{"formula": "ordered Ta0.5Nb0.5Mo", "sg": "Fm-3m, #225", "xc": "PBEsol", "bulk modulus B [GPa]": 241}
{"formula": "−1.5%-strained Al40Ga6B2N48 containing Ge as an impurity", "xc": "VASP (PBEsol, Makov-Payne)", "(+/−) CTL depth [eV]": 0.0635, "effective correlation energy U [eV]": -0.0103, "optical ionization energy [eV]": 1.22}
{"formula": "Br2FPd", "sg": "Immm, #71", "xc": "HSE06+D3", "density [g/cm3]": 5.58}
{"formula": "CoRhO3 (cobalt rhodium oxide)", "sg": "Pna21, #33", "xc": "r²SCAN", "density [g/cm3]": 7.61, "decomposition energy (negative if stable) [meV/atom]": 61, "cohesive energy per atom [eV atom⁻¹]": 4.80}
{"formula": "Zr2CSb", "sg": "P63/mmc", "case": "wavelength: 450, thickness: 10", "xc": "PBEsol", "minimum ħω_p over polarizations [eV]": 4.15, "reflectance R at λ = 450 nm [%]": 48, "LSPR quality factor −ε′/ε″ (λ = 450 nm)": 0.02, "L* value": 76, "CIELAB a*": 0.00, "CIE b*": 2}
{"formula": "BeHg3S4 (beryllium mercury sulfide)", "sg": "P-43m, #215", "xc": "PBEsol", "reciprocal of the direction-averaged inverse hole effective mass [m₀]": 0.862, "arithmetic mean of the Voigt and Reuss shear moduli [GPa]": 22.95, "modulus of elasticity (Hill average) [GPa]": 61.87, "frequency of the highest optical mode at Γ in the computed cell [cm⁻¹]": 479.8, "enthalpy of mixing ΔH_mix from the F-43m end members HgS and BeS [meV/atom]": 44, "Poisson's ratio (Voigt–Reuss–Hill average)": 0.348}
{"formula": "Ca-Mg-Pd compound Ca2MgPd2", "sg": "Immm, #71", "xc": "PBEsol", "phonon-limited resistivity along the most conductive direction at room temperature [micro-ohm cm]": 5.79, "maximum-to-minimum directional resistivity ratio": 1.45, "electron-phonon resistivity at 77 K in the Ziman approximation [micro-ohm cm]": 1.19, "phonon-limited (1/ρ)(dρ/dT) at room temperature [% per K]": 0.36, "Drude transport lifetime τ_tr at room temperature [fs]": 28.8, "PBEsol plasma energy [eV]": 4.99}
{"formula": "strontium monosulfide", "sg": "Fm-3m, #225", "case": "on the lattice of BaS", "xc": "rev-vdW-DF2", "calculated energy band gap [eV]": 2.66, "measured": "unstrained SrS (rock salt, Fm-3m): band gap 4.3 eV (indirect)"}
{"formula": "Na2Tl2SiSe4", "sg": "P21212", "xc": "r²SCAN+rVV10", "magnetic moment [μB/atom]": 0.00}
{"formula": "Hg3In2Se6 (mercury indium selenide)", "sg": "R3, #146", "xc": "r²SCAN+rVV10", "max(⟨m_e*⟩, ⟨m_h*⟩) [m₀]": 1.19}
{"formula": "NaHg2TaF6", "sg": "Fm-3m", "xc": "r²SCAN", "density [g/cm3]": 6.34, "decomposition energy (negative if stable) [meV/atom]": 133, "cohesive energy per atom [eV atom⁻¹]": 4.17}
{"formula": "CsNbW2O9 (cesium niobium tungsten oxide)", "sg": "Cmm2, #35", "xc": "HSE06", "calculated energy band gap [eV]": 3.74}
{"formula": "Pd-Al compound PdAl", "sg": "P213, #198", "xc": "r²SCAN", "resistivity ρ at 300 K [micro-ohm cm]": 13.5}
{"formula": "Na3BeF5", "sg": "Fm-3m", "xc": "a learned potential, harmonic, on a structure that the potential relaxed and DFT didn't", "MLIP-predicted lowest ω_opt(Γ) (< 0 if imaginary) [cm⁻¹]": -45, "ω_max(Γ) (MLIP, no LO-TO splitting) [cm⁻¹]": 872, "minimum phonon frequency over cell-doubling q-points with a machine-learned interatomic potential (negative values denote imaginary frequencies) [cm⁻¹]": -22, "wavenumber of the largest imaginary mode from a machine-learned force field (written as negative, 0 if absent) [cm⁻¹]": -45, "highest phonon frequency from a machine-learned interatomic potential [cm⁻¹]": 941}
{"formula": "Li3LuNd2S2Se4", "sg": "P-3m1, #164", "xc": "r²SCAN", "remark": "4f moments left out", "magnetic moment [μB/atom]": 0.00}
{"formula": "LuAgTe2 (lutetium silver telluride)", "sg": "I41/amd, #141", "xc": "r²SCAN+rVV10", "ΔE_f [eV atom⁻¹]": -0.92}
{"formula": "Ni-Ga compound NiGa2", "sg": "P-3m1, #164", "case": "on the lattice of NiAl2", "xc": "PBE", "remark": "doubtful", "average Fermi velocity [10⁵ m/s]": 6.177}
{"formula": "LiAuF6", "sg": "R-3", "case": "+0.8% biaxial strain in the (0001) plane", "xc": "LDA", "frequency of the lowest Γ-point optical mode (negative values denote imaginary frequencies) [cm⁻¹]": 171.7}
{"formula": "GeS4Zn2", "sg": "I-4, #82", "xc": "r²SCAN+rVV10", "atomic volume [Å^3/atom]": 20.3}
{"formula": "Sr2FeRhO6", "sg": "P-6m2", "xc": "r²SCAN", "density [g/cm3]": 5.88, "decomposition energy (negative if stable) [meV/atom]": 47, "cohesive energy per atom [eV atom⁻¹]": 5.10}
{"formula": "Tm-Hg-Pb compound TmHgPb", "sg": "P-62m, #189", "xc": "r²SCAN", "ΔE_f [eV atom⁻¹]": -0.28}
{"formula": "MnFeO3 (manganese iron oxide)", "sg": "C2, #5", "xc": "PBE+U", "density [g/cm3]": 4.98, "measured": "MnFeO3 (bixbyite, Ia-3): density 5.032 g/cm³ (X-ray)"}
{"formula": "ordered Sn0.5Si0.5O2", "sg": "I-4m2, #119", "xc": "SevenNet-0 (machine-learned potential)", "frequency of the lowest Γ-point optical mode (negative values denote imaginary frequencies) [cm⁻¹]": 13.89}
{"formula": "dimercury oxide", "sg": "C2/c, #15", "xc": "r²SCAN+rVV10", "ΔE_f [eV atom⁻¹]": -0.28}
{"formula": "La2PtGeI2", "sg": "P3m1", "case": "temperature: 300", "xc": "r²SCAN+D4", "maximum over directions of the lattice thermal conductivity (LTC) at room temperature using r²SCAN with a dispersion correction [W/mK]": 3.4, "smallest principal value of the lattice thermal conductivity tensor at room temperature from the Boltzmann transport equation with r²SCAN [W/mK]": 0.42, "lattice thermal conductivity anisotropy κ_max/κ_min at room temperature (dispersion-corrected r2SCAN)": 8.1, "isotopically pure average lattice thermal conductivity at room temperature (r2SCAN, BTE) [W/mK]": 2.42, "mean relative phonon linewidth at room temperature (dispersion-corrected r2SCAN) [%]": 1.7, "coherence fraction κ_C/(κ_P + κ_C) at room temperature from r2SCAN BTE calculations [%]": 2}
{"formula": "ε-iron monosilicide", "case": "(001) face, 8.8 Å film", "xc": "SCAN", "largest single-site spin moment (m_max) [μB]": 2.527}
{"formula": "KBeAs (potassium beryllium arsenide)", "sg": "P4/nmm, #129", "xc": "HSE06", "ΔE_f [eV atom⁻¹]": -0.41}
{"formula": "Ni-Ga compound Ni2Ga3", "sg": "P-3m1, #164", "case": "(11-20) face, no spin", "xc": "r²SCAN", "workfunction [eV]": 4.81}
{"formula": "YAl2AsSe6", "sg": "Pc", "xc": "r²SCAN+rVV10", "atomic volume [Å^3/atom]": 26.6}
{"formula": "LaOs2Si2 (lanthanum osmium silicide)", "sg": "I4/mmm, #139", "xc": "r²SCAN", "density [g/cm3]": 10.66, "decomposition energy (negative if stable) [meV/atom]": -114, "cohesive energy per atom [eV atom⁻¹]": 6.63, "DOS at E_F [per eV per atom]": 0.41}
{"formula": "U5Ir3C", "sg": "P63/mcm", "xc": "r²SCAN", "ΔE_f [eV atom⁻¹]": -0.44}
{"formula": "LaMg4Pd2Pt2", "sg": "I4/mmm", "xc": "PBEsol", "density [g/cm3]": 8.38, "DOS at E_F [per eV per atom]": 0.39}